First-principles data

[HSE] LiLa4CoO8 (C2/m, no. 12): net moment per formula unit = 0.00 μB
[HSE] NaI2O4F3 (C2/m, no. 12): magnetic moment = 0.00 μB per formula unit
[r²SCAN] BaPt3Si (P4mm, no. 99): magnetic moment = 0.00 μB per formula unit
[HSE06+D3] Lu2CBr2 (R-3m, no. 166): magnetic moment = 0.00 μB/formula unit
[r²SCAN] Re3IrN (P6_3mc, no. 186): total spin moment per formula unit = 0.00 μB
[r²SCAN] SrPb3V2O8 (Amm2, no. 38) (remark: another spin order may be lower): net magnetic moment = 2.00 μB/formula unit
[r²SCAN] Ba2Au (P4/mmm): net moment = 0.00 μB/formula unit
[PBEsol+U] GdMoO4 (I4_1/amd, no. 141) (remark: other calculations of this phase find no net moment): total spin moment = 7.93 μB per formula unit
[r²SCAN+rVV10] TlSnCl2F (Imm2): total magnetic moment per formula unit = 0.00 μB
[r²SCAN] CsSc6Ta6Ge3C6Cl6 (P-62m, no. 189) (remark: the magnetic order is undecided): total spin moment = 1.37 μB/formula unit
[GGA-PBEsol] rock-salt zirconium carbide: net moment = 0.00 μB/formula unit
[HSE06+D3] Hg2CdTe2S (Cmc2_1, no. 36): net moment = 0.00 μB/formula unit
[revPBE] Bi2MnTe4 (R-3m) (remark: it relaxed far from the starting structure; in its own antiferromagnetic order): total magnetic moment = 0.00 μB/formula unit
[r²SCAN] TiW3Co8 (P3m1) (remark: another spin order may be lower): total magnetic moment = 12.75 μB/formula unit
[GGA-PBEsol] Nb2O3 (R-3c): net moment = 0.00 μB/formula unit
[r²SCAN] ScTiWReC4 (P3m1): magnetic moment per formula unit = 0.00 μB
[GGA-PBEsol] L12 Ni3Fe (Pm-3m): total spin moment = 4.66 μB per formula unit
[PBEsol+SOC] Cs4IrO4 (C2/m, no. 12) (remark: other calculations of this phase find no net moment): magnetic moment per formula unit = 2.58 μB
[WC] CuAu-I-type MnPd (remark: not the ground state): magnetic moment = 4.40 μB per formula unit
[rev-vdW-DF2] thiocyanogen (C2N2S2) (C2, no. 5): net moment = 0.00 μB/formula unit
[vdW-DF] Hf2VSe6 (C2/m): magnetic moment = 1.20 μB/formula unit
[LDA] YFe2SiGe (I4mm, no. 107) (remark: doubtful): net magnetic moment = 0.00 μB per formula unit
[rev-vdW-DF2] K4H3(OH) (Fmm2, no. 42): total spin moment per formula unit = 0.00 μB
[GGA-PBEsol] Mg3CoF8 (C2/m, no. 12) (remark: another spin order may be lower): magnetic moment = 3.0 μB/formula unit
[r²SCAN] La2Au3Zn (Fmmm, no. 69): magnetic moment = 0.00 μB/formula unit
[r²SCAN+rVV10] CaIn2Pb2 (Cmmm, no. 65): total magnetic moment per formula unit = 0.00 μB
[r²SCAN] ZnScGaO4 (P4_122, no. 91): net magnetic moment = 0.00 μB per formula unit
[r²SCAN] Zr10Hg3Sb3 (P-62m, no. 189): total magnetic moment per formula unit = 0.00 μB
[HSE] Y3NbO7 (C222_1, no. 20): net magnetic moment = 0.00 μB per formula unit
[r²SCAN] Ti4O3N2 (Pmmm, no. 47): total spin moment = 0.00 μB per formula unit
[r²SCAN] MoAl4C3 (P-1) (remark: the magnetic order is undecided): magnetic moment per formula unit = 0.17 μB
[r²SCAN] La12Y11GaO24(O2)12 (Cm): magnetic moment = 0.00 μB/formula unit